## Ni7Al2O10 [Pmma]
r²SCAN+U results
volume of the unit cell: 700.0 Å³
number of formula units Z: 4
volume per atom: 9.210 Å³

## hexagonal Eu2Ga3Si [P6/mmm]
DFT-r2SCAN results
cell volume V: 275.6 Å³
number of formula units Z: 2